We ran r2SCAN+rVV10 with HSE06 band edges on a Pt(100) contact to ML Bi2Se3 (remark: the sheet didn't stay whole; this method failed a lab check: a barrier's change between two contacts, against spectra) and found that its Schottky barrier to the valence band is 1.39 eV. We ran r²SCAN on Co2NiPt8 (space group C2/m) and found that its Co-site Vzz is -4.40 ×10²¹ V/m², its absolute value of the nuclear quadrupole coupling constant of cobalt is 44.7 MHz, its highest Co NQR frequency is 9.57 MHz, its Ni-site Vzz is -4.09 ×10²¹ V/m² and its Ni-site field-gradient asymmetry parameter is 0.79. When Hf1 Mn2 Se6 (space group C2/m, No. 12) is calculated with r2SCAN+rVV10, the modulus of rigidity (G) is 21.5 GPa, the Young's modulus E is 53.2 GPa, the Poisson's ratio is 0.24, the density ρ is 6.24 g cm⁻³, the modulus of hydrostatic compression is 28.0 GPa and the universal anisotropy factor AU is 4.0. We ran HSE on SnS2 (tin disulfide) (space group R-3m, No. 166) and found that its computed smallest direct band-gap energy Eg,dir is 2.18 eV, its computed Eg (with SOC) is 1.96 eV and its computed Eg^dir (with SOC) is 2.18 eV. Experiment gives SnS2 (CdI2 type (C6), P-3m1) a smallest direct gap of 2.88 eV (direct transition, optical absorption). Experiment gives SnS2 (phase not stated) a band gap of 2.18 eV (bulk). When Ag2 S1 Se2 Sn1 (space group Cmc21, No. 36) is calculated with phonons at Γ and the response to a field (r2SCAN+rVV10), the static relative permittivity supplied to AMSET is 12.4 and the effective polar phonon frequency in energy units is 22 meV. We ran MS2 on Hg5 Mg1 Se4 Te2 (space group P3m1, No. 156) and found that its computed energy gap is 0.00 eV. When B1 Eu1 Ru1 (space group P4/nmm, No. 129) is calculated with r2SCAN+rVV10, the net spin moment is 2.58 μB/atom. We ran r²SCAN on Ni4 Pt3 Ru1 (space group C2/m, No. 12) and found that its single-crystal elastic constant C46 is 15.1 GPa. We ran r2SCAN+rVV10 on Cl4 Li2 Mg1 (space group Fd-3m, No. 227) and found that its absolute ratio of negative- to positive-Grüneisen mode contributions to thermal expansion at 300 K, calculated with r²SCAN is 0.00 %. When Ag4 Au4 Mg1 (space group I4/mmm, No. 139) is calculated with r²SCAN, the (ρλ)_max (worst transport axis) is 12.1 ×10⁻¹⁶ Ω m². We ran r²SCAN on Ir1 Mo2 Zn1 (space group P4/mmm, No. 123) and found that its density ρ is 12.76 g cm⁻³, its mean nearest-neighbor separation is 2.663 Å, its unit-cell edge length a is 3.766 Å, its cell parameter along the c axis is 4.125 Å and its mean bond length between the Mo site and its 12 nearest neighbours is 2.750 Å. We ran r²SCAN on Gd2O2Te (gadolinium oxytelluride) (space group I4/mmm, No. 139) (at a temperature of 300 K) and found that its median velocity of phonons carrying heat along the worst-conducting direction is 1.9 km s⁻¹ and its median τ of heat-carrying phonons along the direction of lowest κ is 16 ps. We ran MACE-MPA-0 (machine-learned potential) on Ni2 Si2 Ta1 (space group I4/mmm, No. 139) (remark: without LO-TO splitting) and found that its highest phonon wavenumber at q = 0 (without LO–TO splitting) is 532 cm-1. We ran N12 on Pt1 Zn3 (space group Pmmn, No. 59) and found that its density of states within about 0.4 eV of the Fermi energy is 0.276 states/eV per atom. When Cu1 Y1 Zr2 (space group Immm, No. 71) is calculated with r²SCAN, the ε2^inter(0.5 eV) is 42, the ε2^inter(0.75 eV) is 36, the ε2^inter(1 eV) is 31, the ε2^inter(1.25 eV) is 33, the ε2^inter(1.5 eV) is 30 and the ε2^inter(2 eV) is 19. When VO(OH)2 (vanadyl hydroxide) (space group C2/c, No. 15) is calculated with r2SCAN+U+rVV10, the effective mass of holes within the layers is 6.9 m_e, the mh* (DOS) is 9.1 m_e, the effective valence band density of states (300 K) is 6.9e+20 cm^-3, the valence-band separation Ev1 − Ev2 within the VBM spin channel is 0.00 eV and the energy offset to the valence-band maximum of the other spin channel is 1.69 eV.